1. YHg [Pm-3m, #221]: revTPSS unit-cell volume (2 atoms) 50.04 Å³
2. GaAsO4 [I-4, #82]: r2SCAN conventional cell volume 195.2 Å³, number of formula units Z 2
3. Zn2InSbO6 [R3, #146]: r2SCAN volume of the unit cell (hexagonal axes) 339.9 Å³, number of formula units Z 3, volume per atom 11.33 Å³
4. Hf2CSn MAX phase [P63/mmc]: PBEsol cell volume (8 atoms) 135.6 Å³
5. orthorhombic ZnGeN2 [Pna2_1, #33]: revTPSS unit cell volume (Z = 4) 185.0 Å³
6. Sr2NiAu3Zn4 [Amm2]: HSE06 volume of the unit cell 418.3 Å³, number of atoms in the cell 20
7. Ag2SbGaSe4 [Ama2, #40]: r2SCAN unit cell volume (Z = 4) 891.1 Å³
8. Sc2InAlGa2N6 [Pm, #6]: SOGGA volume of the conventional unit cell (Z = 1) 123.8 Å³
9. CsCuWSe4 [I-4, #82]: PBE unit cell volume 446.3 Å³, number of atoms in the cell 14
10. Si2GeSn [P3m1, #156]: LDA unit cell volume 188.2 Å³, number of formula units Z 2, volume per atom 23.52 Å³
11. Mg4SSe3 [P-6m2]: r2SCAN cell volume 189.9 Å³, number of formula units Z 1, volume per atom 23.74 Å³
12. Ni3ZnGaAl [P4mm, #99]: r2SCAN cell volume V (Z = 1) 70.50 Å³
13. Nb2GaC [R-3m, #166]: r2SCAN volume of the conventional unit cell (hexagonal axes) 175.2 Å³, number of atoms in the cell 12, volume per atom 14.60 Å³
14. Lu4Al2O9 [P2_1/c, #14]: r2SCAN unit cell volume (Z = 4) 774.0 Å³
15. CsK2H2F [Immm]: PBEsol unit cell volume (12 atoms) 291.9 Å³
16. Ti2V4MoWSi4 [Cm]: r2SCAN cell volume (24 atoms) 333.1 Å³, volume per atom 13.88 Å³